crystal  symmetry  theory  remark  result
Mn₆PdAu₂  #71  DFT-r2SCAN  -  volume of the conventional unit cell 276.5 Å³; number of atoms in the cell 18; volume per atom 15.36 Å³
Fe13Sn3  Pm-3m  PET-OMat-S (machine-learned potential)  -  volume of the conventional unit cell 210.5 Å³; number of formula units Z 1; volume per atom 13.16 Å³
NaAu₂  #227  DFT (LDA)  -  volume of the conventional unit cell 465.9 Å³; number of atoms in the cell 24; volume per atom 19.41 Å³
Ra₄SeS₃  #65  r²SCAN+rVV10  -  volume of the conventional unit cell 585.8 Å³; number of formula units Z 2
NbWCr₂N₂  #129  MACE-MPA-0 (machine-learned potential)  -  volume of the conventional unit cell 131.7 Å³; number of atoms in the cell 12
FeRh₂Ni  #187  DFT-PBEsol  doubtful  volume of the conventional unit cell (4 atoms) 48.05 Å³
double perovskite Ba₂ScTaO₆  -  PET-OMat-S (machine-learned potential)  -  volume of the conventional unit cell 574.9 Å³; number of atoms in the cell 40; volume per atom 14.37 Å³
CaIn₂Pb  #123  LAK  -  volume of the conventional unit cell 116.9 Å³; number of formula units Z 1